Computed values

GaAlN₂ (space group Pmc2₁, no. 26), temperature: 300, bands: hse06, carriers: holes, doping: 19; perturbation theory (r2SCAN); optical dielectric constant (AMSET input) 4.8
Ba₄SbAsO (space group I4mm, no. 107); r2SCAN+rVV10; V_zz(Sb) -5.28 ×10²¹ V/m²; EFG asymmetry parameter η at the Sb site 0.00; modulus of the antimony nuclear quadrupole coupling e²Qq/h 69.3 MHz; max. NQR freq. (Sb) 20.8 MHz; V_zz(As) -3.43 ×10²¹ V/m²; EFG asymmetry parameter η at the As site 0.00